compound	symmetry	method	unit cell volume [Å³]	number of atoms in the cell
HfO2	P42/nmc	DFT (PBE)	68.07	6